Calculated properties

Calculations on chalcopyrite GaAgSe2 with PET-MAD-S 1.6 (machine-learned potential) yield a unit cell volume of 397.9 Å³ and a number of formula units Z of 4.

With r2SCAN, we obtain for SnPdBaS4 [I4/mcm] a unit cell volume of 764.7 Å³ and a number of atoms in the cell of 28.

Calculations on MnNbI6 [P-31m] with r2SCAN+U+rVV10 yield a unit cell volume (Z = 1) of 294.5 Å³.

Calculations on Cu6Pt5Ni3Co2 [P1] with r2SCAN yield a unit cell volume of 202.5 Å³ and a number of formula units Z of 1.